Simulation summary

With HSE06 with spin–orbit coupling, we obtain for mobile electrons in SnSrSiO5 in C2/c, No. 15 a thermoelectric power at 300 K and a carrier density of 1e+18 cm⁻³ of -384 uV/K, a thermoelectric power at 300 K and a carrier density of 1e+19 cm⁻³ of -195 uV/K and a thermoelectric power at 300 K and a carrier density of 1e+20 cm⁻³ of -59 uV/K.
With RPBE, we obtain for Cs2HgSe2 in Pbam a formation enthalpy of -0.84 eV atom⁻¹.
Calculations on tungsten oxide tetrafluoride in I4, No. 79 with r²SCAN+rVV10 yield a stiffness matrix element C11 of 27.7 GPa, a stiffness matrix element C12 of 13.4 GPa, a stiffness matrix element C13 of 11.4 GPa, a stiffness matrix element C33 of 128 GPa, a stiffness matrix element C44 of 19.8 GPa and a stiffness matrix element C66 of 18.2 GPa.
With r²SCAN+U, we obtain for YCoW2O8 in P2 a calculated density of 7.48 g cm⁻³.
Calculations on the (010) surface of Fe11Si in Cmmm (5.9 Å film) with HSE06 yield a work function of 4.83 eV.
Calculations on CoNa2H5 in P4/mmm, No. 123 with r²SCAN yield an energy above the convex hull of 25 meV atom⁻¹, an E_coh of 2.55 eV atom⁻¹ and a calculated density of 2.23 g cm⁻³.
Calculations on In2CaAs2 in R-3m, No. 166 with HSE06 with spin–orbit coupling yield a Seebeck coefficient α at 300 K without doping of -229 uV/K, a Seebeck coefficient α at 600 K without doping of -103 uV/K and a Seebeck coefficient α at 900 K without doping of -52 uV/K.
With r²SCAN, we obtain for Fe4Rh5Cu in P4/mmm an interband imaginary permittivity ε″ at 0.5 eV of 15, an interband imaginary permittivity ε″ at 0.75 eV of 20, an interband imaginary permittivity ε″ at 1 eV of 27, an interband imaginary permittivity ε″ at 1.25 eV of 35, an interband imaginary permittivity ε″ at 1.5 eV of 31 and an interband imaginary permittivity ε″ at 2 eV of 32.
Calculations on a Ge vacancy in germanium(II) oxide in Pca2_1, No. 29 (in the growth that favours it most) with r²SCAN+rVV10 with HSE06 band edges (remark: further charges may be stable) yield a ΔHf (EF = E_VBM + Eg/2) of 0.70 eV.
Calculations on Sn3In2Sb2 in Pnnm, No. 58 with r²SCAN+rVV10 yield a calculated density of 7.09 g cm⁻³, an energy above the convex hull of competing phases of 246 meV atom⁻¹, an E_coh of 2.91 eV atom⁻¹ and a density of states at the Fermi level of 0.53 per eV per atom.
Calculations on a substitutional Te impurity at the S site in a sheet of BiInS (1 in 12) with r²SCAN yield an E_vac − E_CBM of 3.40 eV.
With r²SCAN, we obtain for Pd6RhCr in P4/mmm, No. 123 (-3% biaxial strain in the (110) plane) (remark: doubtful) a computed band gap of 0.00 eV.